DFT results

crystal & symmetry & method & result & experiment \\
\hline
NaNbO3 & R3m & r²SCAN+rVV10 & density 4.40 g/cm³; energy relative to competing phases 28 meV atom⁻¹; cohesive energy (E$_{coh}$) 6.04 eV/atom & NaNbO3 (Pbcm): density 4.57 g/cm³ (theoretical (X-ray) density) \\
CaSeO$_2$ & P$\bar{1}$ & optB86b-vdW & density 3.93 g/cm³ & - \\
PdNiCs$_4$O$_4$ & C2/m & r²SCAN+rVV10 & density 6.58 g/cm³; energy relative to competing phases 106 meV atom⁻¹; cohesive energy (E$_{coh}$) 3.52 eV/atom & - \\
Na2CdBi & Fm-3m & r2SCAN & density 5.79 g/cm³; energy relative to competing phases 133 meV atom⁻¹; cohesive energy (E$_{coh}$) 1.63 eV/atom; total DOS at the Fermi energy 0.38 per eV per atom & - \\
HfSeS$_2$ & Pm & r²SCAN+rVV10 & density 6.25 g/cm³; energy relative to competing phases 27 meV atom⁻¹; cohesive energy (E$_{coh}$) 5.21 eV/atom & - \\
Ni$_3$W & P6$_3$/mmc & r2SCAN & density 12.85 g/cm³; energy relative to competing phases 78 meV atom⁻¹; cohesive energy (E$_{coh}$) 5.47 eV/atom; total DOS at the Fermi energy 0.81 per eV per atom & - \\
WFeBa$_2$O$_6$ & Fm$\bar{3}$m & r2SCAN & density 7.63 g/cm³; energy relative to competing phases -2 meV atom⁻¹; cohesive energy (E$_{coh}$) 6.04 eV/atom; total DOS at the Fermi energy 0.21 per eV per atom & - \\
Co$_4$MnTh & P6$_3$/mmc & r2SCAN & density 9.84 g/cm³; cohesive energy (E$_{coh}$) 4.77 eV/atom; total DOS at the Fermi energy 0.72 per eV per atom & - \\
diantimony trioxide & Ama2 & r2SCAN & density 4.92 g/cm³; energy relative to competing phases 21 meV atom⁻¹; cohesive energy (E$_{coh}$) 4.11 eV/atom & Sb2O3 (phase not stated): cohesive energy 4.0547 eV per atom (0 K); Sb2O3 (valentinite, Pccn): density 5.79 g/cm³ \\
C$_7$H$_5$N$_3$S$_2$ & P1 & r2SCAN & density 1.25 g/cm³; energy relative to competing phases 340 meV atom⁻¹; cohesive energy (E$_{coh}$) 4.83 eV/atom & - \\
BaCrPa2N5 & Immm & r2SCAN & density 9.33 g/cm³; energy relative to competing phases -32 meV atom⁻¹; cohesive energy (E$_{coh}$) 6.27 eV/atom & - \\
InPtIrLu & F$\bar{4}$3m & r2SCAN & density 15.56 g/cm³; cohesive energy (E$_{coh}$) 5.67 eV/atom; total DOS at the Fermi energy 0.57 per eV per atom & - \\